monoclinic lithium aluminum hydride (LiAlH<sub>4</sub>) [P2<sub>1</sub>/c, #14]
functional: diffusion Monte Carlo on cohesion (with LDA's fixed nodes)
cohesive energy E<sub>coh</sub> from diffusion quantum Monte Carlo: 2.66 eV atom⁻¹

Cd4GeS6 [Cc]
functional: r²SCAN
elastic tensor component C<sub>46</sub>: -0.6 GPa

monoclinic ordered RuSe<sub>0.5</sub>S<sub>1.5</sub> [P2<sub>1</sub>, #4]
functional: r2SCAN+rVV10
theoretical band gap E<sub>g</sub>: 0.67 eV

fluorite-type cobalt disilicide
functional: BEEF-vdW, with its ensemble's spread
E<sub>form</sub>: -0.39 eV atom⁻¹
lab value: formation enthalpy = -24.6 kcal/mol (298 K)

Na2Ca3B5O8(SO4)2(OH)2Cl [C2/c], self-trapped hole
functional: r²SCAN
self-trapping energy: 1.17 eV
energy level above the valence band maximum: 2.95 eV
lattice deformation energy: 1.78 eV

Nd2AlO3N [I4mm]
functional: r²SCAN
V<sub>zz</sub> at the Al nucleus: 1.03 ×10²¹ V/m²
electric field gradient asymmetry η at the aluminum nucleus: 0.00
magnitude of e²qQ/h at the Al site: 3.67 MHz
highest pure quadrupole resonance frequency of aluminum: 1.10 MHz
V<sub>zz</sub> at the N nucleus: -1.37 ×10²¹ V/m²
electric field gradient asymmetry η at the nitrogen nucleus: 0.00

zinc-blende magnesium telluride
functional: HSE06
theoretical band gap E<sub>g</sub>: 3.28 eV
lab value: band gap = 3.4 eV (zincblende, direct, low temperature)

TiVMoO6 [P42nm]
functional: r2SCAN+U
AFM ordering temperature (T<sub>N</sub>): 97 K
molecular-field ordering temperature: 178 K
Curie-Weiss temperature θ<sub>CW</sub>: 73 K
energy width of the spin-wave spectrum: 124 meV
speed of the fastest magnons: 9.4 km/s
smallest spin wave velocity: 6.3 km/s

Li6AgU2N6 [P-31m]
functional: HSE06
largest sphere-integrated U moment magnitude: 0.91 μ_B

tetragonal Pt<sub>2</sub>CaBa<sub>2</sub> [P4/mbm, #127]
functional: r²SCAN
magnitude of e²qQ/h at the Ca site: 2.15 MHz
highest pure quadrupole resonance frequency of calcium: 0.461 MHz

tetragonal ordered Zr<sub>0.5</sub>Ti<sub>0.5</sub>V<sub>2</sub> [I-4m2, #119]
functional: r²SCAN
abs. cross section per particle volume (small sphere in water, 400–700 nm): 11 μm²/μm³
abs. cross section per particle volume (small sphere in water, 700–1350 nm): 3.9 μm²/μm³

Rh5Ge7 [I4mm]
functional: r²SCAN
mean interband ε″ (800–2500 nm): 30

SrRu2SiP [I4mm], (100) surface, 6.2 Å film
functional: r2SCAN+D3(BJ)-ATM
mean density of states in a window of roughly ±0.2 eV centred on E<sub>F</sub>: 0.683 states/eV per atom

tetragonal CoHfGe<sub>2</sub> [P4/nmm, #129]
functional: r²SCAN
K<sub>0</sub>: 130 GPa

triclinic PtSi<sub>3</sub>P<sub>2</sub> [P1, #1]
functional: r²SCAN
E<sub>form</sub>: -0.46 eV atom⁻¹

monoclinic AgPd<sub>4</sub>Mg [C2/m, #12]
functional: r²SCAN
real part of the dielectric constant at a wavelength of 633 nm: -4.4
imaginary permittivity ε″ at 633 nm: 16

tetragonal RhBa<sub>2</sub>O<sub>4</sub> [I4/mmm, #139]
functional: r²SCAN
Im ε<sub>inter</sub> at ħω = 0.5 eV: 0.23
Im ε<sub>inter</sub> at ħω = 0.75 eV: 0.02
Im ε<sub>inter</sub> at ħω = 1 eV: 0.15
Im ε<sub>inter</sub> at ħω = 1.25 eV: 0.53
Im ε<sub>inter</sub> at ħω = 1.5 eV: 2.8
Im ε<sub>inter</sub> at ħω = 2 eV: 3.7

tetragonal CdRaSbF [P4/nmm, #129], neutral vacancy on the F sublattice, 32-site supercell
functional: DD-RSH-CAM
remark: doubtful
cell spin magnetic moment: 1 μ_B

trigonal Pd<sub>2</sub>PaLiAs<sub>2</sub> [P-3m1, #164]
functional: r²SCAN
arsenic 4s band centre (filled states only, valence band top at zero): -11.51 eV
4p-projected electron count per As site in the occupied bands: 3.6
arsenic 4p band centre (filled states only, valence band top at zero): -3.65 eV

orthorhombic PdCa<sub>2</sub>O<sub>4</sub> [Pbam, #55], Nd substitutional on Ca, in equilibrium with the host's decomposition products
functional: r2SCAN with HSE06 band edges
remark: further charges may be stable
formation energy at the VBM for charge state +1: -0.97 eV
formation energy at the VBM for charge state 0: 0.73 eV

Ag2BiGaS4 [I-42m], on the lattice of Ag2InGaS4
functional: GW (G0W0 from r2SCAN)
theoretical minimum vertical band gap: 2.037 eV

cubic PtTiSi [F-43m, #216]
functional: HSE06
theoretical minimum vertical gap between the valence and conduction bands: 2.65 eV
theoretical energy gap including spin-orbit interaction: 1.55 eV
theoretical lowest direct bandgap including spin-orbit interaction: 2.59 eV

tetragonal In<sub>4</sub>CuMg [I4/mcm, #140]
functional: r²SCAN
theoretical band gap E<sub>g</sub>: 0.00 eV

LiSr2TcN4 [P21/m]
functional: r²SCAN
Tc–N nearest-neighbor distance: 1.80 Å
Li–N nearest-neighbor distance: 1.98 Å
Sr–N nearest-neighbor distance: 2.62 Å

tetragonal IrZrCa [P4/nmm, #129]
functional: r²SCAN
abs. cross section per particle volume (small sphere in water, 400–700 nm): 19 μm²/μm³
abs. cross section per particle volume (small sphere in water, 700–1350 nm): 5.6 μm²/μm³

tetragonal CuFeC<sub>5</sub>N<sub>6</sub>O [I4mm, #107], under biaxial strain of -2.4% in the (001) plane
functional: GGA-PBEsol
lowest zone-center optical phonon frequency (negative if imaginary): -70.97 1/cm

tetragonal Cr<sub>2</sub>La<sub>2</sub>BaO<sub>7</sub> [I4/mmm, #139], T/K = 300
functional: r2SCAN+U
a-axis lattice thermal conductivity: 7.6 W m⁻¹ K⁻¹
κ<sub>L</sub> along b: 7.6 W m⁻¹ K⁻¹
lattice thermal conductivity κ<sub>l</sub> in the c direction: 6.3 W m⁻¹ K⁻¹

monoclinic GeSiON<sub>2</sub> [Cm, #8]
functional: r²SCAN
remark: without LO-TO splitting
ω<sub>max</sub>(Γ): 1064 1/cm

Ta6W5Ga [Immm]
functional: r²SCAN
V<sub>zz</sub> at the Ga nucleus: 0.87 ×10²¹ V/m²
electric field gradient asymmetry η at the gallium nucleus: 0.81
magnitude of e²qQ/h at the Ga site: 3.60 MHz
highest pure quadrupole resonance frequency of gallium: 1.99 MHz

Ca3PN [Pnma]
functional: r²SCAN
electron effective mass along [010]: 0.38 mₑ
m<sub>e</sub>* along a: 0.71 mₑ
electron effective mass m<sub>e</sub>* along the c direction: 0.90 mₑ

alpha-yttrium fluorosulfide [P4/nmm, #129], vacancy on the S sublattice, Δμ at the growth limit of lowest defect ΔH<sub>f</sub>
functional: r2SCAN with HSE06 band edges
remark: further charges may be stable
formation energy at the VBM for charge state +2: -3.03 eV
formation energy at the VBM for charge state +1: -0.97 eV

Al3SbAs2 [P-3m1], P3m1 order with 17% unlike pairs
functional: SevenNet-0 (machine-learned potential)
E<sub>form</sub>: -0.15 eV atom⁻¹